DFT results

cadmium(II) oxide (CdO) in Fm-3m | SCAN | cell volume V (8 atoms) 103.8 Å³ | volume per atom 12.98 Å³
CoTeO4 in P21/c | r2SCAN+U | cell volume V 134.5 Å³ | number of atoms in the cell 12 | volume per atom 11.21 Å³
Pd2Ge in I4/mmm | r2SCAN | unit cell volume (Z = 2) 98.64 Å³
Ta2ZrHfO8 in Pm | PBEsol | cell volume 130.8 Å³ | number of formula units Z 1
NiCo4Fe in P3m1 | PBEsol | unit cell volume 63.48 Å³ | number of atoms in the cell 6
MoMg2Se3 in P1 | r2SCAN+rVV10 | cell volume V 1462 Å³ | number of formula units Z 12
hexagonal hafnium diboride | PET-OMat-S (machine-learned potential) | volume of the unit cell (3 atoms) 29.86 Å³ | volume per atom 9.953 Å³
VTi2Na2O7 in P21/m | PBE+U | volume of the unit cell 297.8 Å³ | number of atoms in the cell 24 | volume per atom 12.41 Å³
BaNiO2 in Cmcm | r2SCAN | volume of the conventional unit cell (16 atoms) 250.9 Å³ | volume per atom 15.68 Å³
AlNiTb3O7 in P63 | r2SCAN+U | unit cell volume (Z = 2) 290.2 Å³
ZnRh4Mn3 in Pmmm | r2SCAN | cell volume V 109.8 Å³ | number of formula units Z 1 | volume per atom 13.73 Å³
Fe2Be6O9 in Cm | r2SCAN+U | cell volume (Z = 2) 286.3 Å³ | volume per atom 8.420 Å³
BiScKCsTe4 in P2/m | mBEEF | unit cell volume (Z = 1) 300.8 Å³
SnPt4Zr4GeSi2 in Pm | r2SCAN0 | unit cell volume 233.9 Å³ | number of atoms in the cell 12 | volume per atom 19.49 Å³
stishovite (silicon dioxide) | rigid-ion Morse (force field) | unit cell volume (Z = 2) 50.12 Å³
C5H4P2O3Se2 in P-1 | r2SCAN+D3(BJ) | cell volume (32 atoms) 469.8 Å³
Gd2CdSb4 in P-4m2 | r2SCAN | unit-cell volume (Z = 1) 199.2 Å³
RuW4MoTa6 in Imm2 | SevenNet-l3i5 (machine-learned potential) | unit cell volume (24 atoms) 405.5 Å³
Sn2S3Se in Ima2 | r2SCAN | conventional cell volume 589.2 Å³ | number of atoms in the cell 24
Al3PAs2 in I-4m2 | PET-OMat-S (machine-learned potential) | volume of the conventional unit cell (Z = 2) 271.3 Å³
CdSb2Se4 in C2/m | r2SCAN+rVV10 | cell volume V (Z = 2) 397.6 Å³
AgFrF5 in Immm | r2SCAN | cell volume V 260.1 Å³ | number of atoms in the cell 14 | volume per atom 18.58 Å³
Ge2SSe in P4/mmm | PET-OMat-S (machine-learned potential) | cell volume V 86.06 Å³ | number of formula units Z 1
Heusler Zn2CuAu | PBEsol | volume of the conventional unit cell 223.4 Å³ | number of atoms in the cell 16 | volume per atom 13.96 Å³
NiNb2 in C2/m | PBEsol | conventional cell volume 90.36 Å³ | number of formula units Z 2
NiCoIr10Mg4B4 in P4/m | PBEsol | unit cell volume (20 atoms) 250.5 Å³ | volume per atom 12.52 Å³
Li2MgSiSeS3 in Cm | HSE06 | unit-cell volume 331.5 Å³ | number of formula units Z 2
VKOTe in Pmm2 | PBEsol | unit-cell volume (4 atoms) 101.3 Å³
ZnIn2SnO6 in Ibca | r2SCAN | unit-cell volume (Z = 8) 990.4 Å³
ScHS in P-6m2 | r2SCAN+rVV10 | unit-cell volume (Z = 1) 37.05 Å³
InGa5As6 in P3m1 | GFN1-xTB (tight binding) | cell volume V (Z = 1) 290.2 Å³
Cu2NiCo3 in Amm2 | MACE-MPA-0 (machine-learned potential) | unit cell volume (Z = 2) 135.3 Å³